Calculated properties

r²SCAN+U gives Lu5Cr3O12 [P1, triclinic] a formation energy of -3.32 eV per atom.

DFT-PBE gives Zr3B4S [P-6m2, hexagonal] a formation energy of -1.16 eV per atom.

DFT (r2SCAN) gives Cr2NCl [Pna21, orthorhombic] a formation energy of -0.54 eV per atom.

DFT (r2SCAN) gives Ba2TaSbO6 [R3, rhombohedral] a formation energy of -2.74 eV per atom.

DFT (r2SCAN) gives HfGe3O8 [Immm, orthorhombic] (remark: doubtful: it includes the strain energy of another functional's geometry) a formation energy of -2.30 eV per atom.

r²SCAN+rVV10 predicts that LuHf2Ru3Si3 [Amm2, orthorhombic] has a formation energy of -0.97 eV per atom.

MACE-MPA-0 (machine-learned potential) predicts that NaSb2 [C2/m, monoclinic] has a formation energy of -0.17 eV per atom.

r²SCAN+rVV10 predicts that TlAg3Te2 [P-1, triclinic] has a formation energy of -0.16 eV per atom.

DFT (r2SCAN) gives RbAuP [Cmce, orthorhombic] a formation energy of -0.57 eV per atom.

DFT (r2SCAN) predicts that Ti3O3N2 [Cmcm, orthorhombic] has a formation energy of -2.60 eV per atom.

DFT (r2SCAN) predicts that RbFe2F6 [I41, tetragonal] has a formation energy of -2.70 eV per atom.

DFT (r2SCAN) predicts that FeAsTe [P21/c, monoclinic] has a formation energy of 0.00 eV per atom.

DFT (r2SCAN) gives BaScSb [P4/nmm, tetragonal] a formation energy of -0.96 eV per atom.

DFT (r2SCAN) predicts that Er2CBi [P63/mmc, hexagonal] has a formation energy of -0.77 eV per atom.

DFT (r2SCAN) predicts that La4PtZn [Pmn21, orthorhombic] has a formation energy of -0.55 eV per atom.

DFT (r2SCAN) predicts that Al15AsO24 [R3, rhombohedral] has a formation energy of -3.11 eV per atom.